Ca2PdAuP2 in Amm2 by PET-OMat-S (machine-learned potential) -> volume of the conventional unit cell 249.4 Å³, number of atoms in the cell 12
trigonal TaTiMoAl8Ni in P3m1 by EAM (force field) (remark: doubtful: it relaxed to a cell whose proportions differ from the given one's by over 8%) -> volume of the conventional unit cell 196.6 Å³, number of atoms in the cell 12, volume per atom 16.38 Å³